Computed values

Q: What does r2SCAN+rVV10 give for Si28.3Ti5O66.7 glass (remark: a learned potential made the glass)?
A: The vibrational specific heat (harmonic, T = 500 K) is 0.939 J/g·K and the vibrational specific heat (harmonic, T = 600 K) is 0.999 J/g·K.